DFT results

With r²SCAN+rVV10, we obtain for triclinic PuPS4 (P-1, triclinic) a layer net moment of 5 μB per formula unit, a layer thickness between outermost nuclei of 5.33 Å, a layer spacing in the crystal of 6.84 Å and a shortest contact between layers of 3.57 Å.

With r2SCAN, we obtain for monoclinic SrGeN2 (P21/c, monoclinic) an energy of formation of -0.7 eV per atom.